Computed values

r2SCAN predicts that thallium tin triiodide (space group R3̄) has a volume of the conventional unit cell (hexagonal axes, Z = 6) of 1385 Å³ and a volume per atom of 46.16 Å³.
r2SCAN predicts that Mn2Tl3As2 (space group I4/mmm) has a unit cell volume of 340.3 Å³ and a number of atoms in the cell of 14.
OFR2 gives Pb3Ge3S2Se4 (space group P-3m1) a volume of the unit cell of 288.6 Å³, a number of formula units Z of 1 and a volume per atom of 24.05 Å³.
SevenNet-0 (machine-learned potential) predicts that the Ag-Cu-Sn compound AgCuSn₂ (space group P3̄m1) has a unit cell volume (Z = 1) of 86.46 Å³.
PET-OMat-S (machine-learned potential) predicts that strontium titanium niobium oxide (Sr₂TiNbO₆) (space group P4/mmm) has a volume of the conventional unit cell (Z = 1) of 130.2 Å³.
rVV10 predicts that C₇H₆N₄O (space group P1̄) has a unit-cell volume of 365.7 Å³ and a number of atoms in the cell of 36.
PBEsol predicts that H₂Mg₂O₅Si (space group Imm2) has a unit-cell volume (40 atoms) of 462.7 Å³.
HSE06 predicts that titanium niobium gallium carbide (TiNb₅Ga₂C₂) (space group Amm2) has a volume of the unit cell (Z = 2) of 291.2 Å³.